Calculated properties

At the r2SCAN+rVV10 level, Br7Pu3Te (P3m1, no. 156) shows a Pu local moment of 4.82 Bohr magnetons and a Te local moment of -0.12 Bohr magnetons.
At the r2SCAN+rVV10 with HSE06 band edges level, V2AlC(0001)/trigonal La2O3(0001) (remark: this method failed a lab check: a barrier's change between two metals on one substrate) shows an electron Schottky barrier of 0.810 eV and a hole Schottky barrier of 4.46 eV.
According to HSE06, Cl4H2Ni5O16Se6 (C2/c, no. 15) has a calculated lowest direct bandgap of 4.33 eV.
At the r2SCAN level, RuIn4 (Im-3m) shows a NN Ru–In separation of 2.69 angstrom.
At the HSE06 level, InGa4P2As3 (Imm2) (-3% uniaxial strain along [010]) shows a longest center-to-vertex distance in the As coordination polyhedron of 2.584 angstrom and a ⟨ε⊥⟩ of 0.682 %.
At the SevenNet-0 (machine-learned potential) level, As2Ga5N2Sb (R3m, no. 160) (-1% biaxial strain parallel to (0001)) (remark: without LO-TO splitting) shows a highest optical phonon frequency at Γ of 476 cm-1.
According to HSE06, AsInPd6 (P4/mmm, no. 123) has a calculated Eg^SOC of 0.00 eV.
At the HSE06 level, ordered Hf0.5Zr0.5O2 (P21, no. 4) shows a calculated lowest direct bandgap of 5.91 eV, a calculated density of 8.24 g/cm3 and an energy relative to the most stable decomposition products of 23 meV per atom.
According to PET-MAD-S 1.6 (machine-learned potential), AgAs4Li3Sr4 (Imm2, no. 44) has a mean atomic volume of 24 Å^3/atom.
According to r2SCAN, CaGa2O7Sb2 (R32, no. 155) has a NN Ga–O separation of 1.80 angstrom, a NN Sb–O separation of 1.97 angstrom and a NN Ca–O separation of 2.43 angstrom.
At the r2SCAN+rVV10 level, As2Sr2Zn (Cmc21, no. 36) (at 600 kelvin) shows a lattice thermal conductivity κL of an individual 100 nm crystallite along the a axis of 1.0 W m-1 K-1, a κL along b in a single 100 nm grain of 0.51 W m-1 K-1 and a grain-interior phonon thermal conductivity parallel to c at 100 nm grain size of 0.74 W m-1 K-1.
According to r2SCAN, InNiSn3 (C2/m, no. 12) has a Ni-3d N(EF) per eV per Ni atom of 0.28, an In-5s N(EF) per eV per In atom of 0.077, an In-5p N(EF) per eV per In atom of 0.17, a Sn-5s N(EF) per eV per Sn atom of 0.081 and a Sn-5p N(EF) per eV per Sn atom of 0.25.